Within r²SCAN+U and HSE06, V3W(PO4)6 (space group P1) is found to have a largest longitudinal e of 0.45 C/m², a largest longitudinal d of 3.6 pC/N, a largest shear d of 7.3 pC/N, a size of hydrostatic d of 3.5 pC/N, a largest longitudinal g of 27.2 mV m/N and a largest thickness coupling k2 of 1.1 %.
Within DFT-r2SCAN, Cu2HgSiTe2S2 (space group C2) is found to have a largest longitudinal e of 0.38 C/m², a largest longitudinal d of 3.9 pC/N, a largest shear d of 9.9 pC/N, a size of hydrostatic d of 3.5 pC/N, a largest longitudinal g of 28.9 mV m/N and a largest thickness coupling k2 of 1.0 %.
Within r²SCAN+U and HSE06, Bi2NiAlO6 (space group R3) is found to have a largest longitudinal e of 2.40 C/m², a largest longitudinal d of 12.5 pC/N, a largest shear d of 20.2 pC/N, a size of hydrostatic d of 15.3 pC/N, a largest longitudinal g of 46.6 mV m/N and a largest thickness coupling k2 of 11.9 %.
LuYO3 (space group C2) was studied in DFT-r2SCAN, where its largest longitudinal e equals 0.06 C/m², its largest longitudinal d equals 0.3 pC/N, its largest shear d equals 0.6 pC/N, its size of hydrostatic d equals 0.2 pC/N, its largest longitudinal g equals 2.4 mV m/N and its largest thickness coupling k2 equals 0.0 %.
ZnTeO4 (space group Pnc2) was studied in DFT-r2SCAN, where its largest longitudinal e equals 0.52 C/m², its largest longitudinal d equals 1.9 pC/N, its largest shear d equals 4.4 pC/N, its size of hydrostatic d equals 1.4 pC/N, its largest longitudinal g equals 15.1 mV m/N and its largest thickness coupling k2 equals 0.6 %.
AgAlTe2 (space group Pmn21) was studied in r²SCAN+rVV10 and r²SCAN, where its largest longitudinal e equals 0.12 C/m², its largest longitudinal d equals 2.4 pC/N, its largest shear d equals 5.7 pC/N, its size of hydrostatic d equals 0.8 pC/N, its largest longitudinal g equals 26.2 mV m/N and its largest thickness coupling k2 equals 0.2 %.
Within r²SCAN+U and HSE06, Zn2FeWO6 (space group P1) is found to have a largest longitudinal e of 1.22 C/m², a largest longitudinal d of 8.8 pC/N, a largest shear d of 14.0 pC/N, a size of hydrostatic d of 1.9 pC/N, a largest longitudinal g of 27.5 mV m/N and a largest thickness coupling k2 of 1.9 %.
Within DFT-r2SCAN, MgAgAs-type ErAuSn is found to have a largest longitudinal e of 0.45 C/m², a largest longitudinal d of 4.1 pC/N, a largest shear d of 7.1 pC/N, a size of hydrostatic d of 0.0 pC/N, a largest longitudinal g of 22.3 mV m/N and a largest thickness coupling k2 of 0.7 %.
Within DFT-r2SCAN, Nd3CuGeS7 (space group P6_3) is found to have a largest longitudinal e of 1.01 C/m², a largest longitudinal d of 19.7 pC/N, a largest shear d of 23.0 pC/N, a size of hydrostatic d of 2.4 pC/N, a largest longitudinal g of 112 mV m/N and a largest thickness coupling k2 of 6.7 %.
Mg2MnWO6 (space group R3) was studied in r²SCAN+U and HSE06, where its largest longitudinal e equals 1.21 C/m², its largest longitudinal d equals 9.7 pC/N, its largest shear d equals 19.1 pC/N, its size of hydrostatic d equals 3.7 pC/N, its largest longitudinal g equals 61.7 mV m/N and its largest thickness coupling k2 equals 4.1 %.
Within r²SCAN+U and HSE06, rubidium vanadyl phosphate (space group P2_12_12_1) is found to have a largest longitudinal e of 0.07 C/m², a largest longitudinal d of 1.5 pC/N, a largest shear d of 3.2 pC/N, a size of hydrostatic d of 0.0 pC/N, a largest longitudinal g of 32.4 mV m/N and a largest thickness coupling k2 of 0.1 %.
RbVP2S7 (space group C2) was studied in r²SCAN+rVV10 and HSE06, where its largest longitudinal e equals 0.34 C/m², its largest longitudinal d equals 8.1 pC/N, its largest shear d equals 19.9 pC/N, its size of hydrostatic d equals 1.7 pC/N, its largest longitudinal g equals 72.5 mV m/N and its largest thickness coupling k2 equals 1.4 %.
Within DFT-r2SCAN, Hg2GeSiP4 (space group I-4) is found to have a largest longitudinal e of 0.09 C/m², a largest longitudinal d of 0.8 pC/N, a largest shear d of 4.7 pC/N, a size of hydrostatic d of 0.0 pC/N, a largest longitudinal g of 5.1 mV m/N and a largest thickness coupling k2 of 0.0 %.
Within r²SCAN+U and HSE06, SrBi3Fe3TiO12 (space group R3) is found to have a largest longitudinal e of 4.78 C/m², a largest longitudinal d of 59.8 pC/N, a largest shear d of 116 pC/N, a size of hydrostatic d of 26.6 pC/N, a largest longitudinal g of 91.4 mV m/N and a largest thickness coupling k2 of 31.3 %.
Within r²SCAN+U and PBEsol+U, CaFeTeO6 (space group P312) is found to have a largest longitudinal e of 0.50 C/m², a largest longitudinal d of 5.0 pC/N, a largest shear d of 10.6 pC/N, a size of hydrostatic d of 0.0 pC/N, a largest longitudinal g of 32.7 mV m/N and a largest thickness coupling k2 of 0.7 %.
NaCaIrH6 (space group F-43m) was studied in DFT-r2SCAN, where its largest longitudinal e equals 0.08 C/m², its largest longitudinal d equals 1.1 pC/N, its largest shear d equals 2.0 pC/N, its size of hydrostatic d equals 0.0 pC/N, its largest longitudinal g equals 15.8 mV m/N and its largest thickness coupling k2 equals 0.1 %.
Within DFT-r2SCAN, AgScP2O7 (space group C2) is found to have a largest longitudinal e of 0.49 C/m², a largest longitudinal d of 10.2 pC/N, a largest shear d of 26.7 pC/N, a size of hydrostatic d of 0.3 pC/N, a largest longitudinal g of 92.1 mV m/N and a largest thickness coupling k2 of 1.3 %.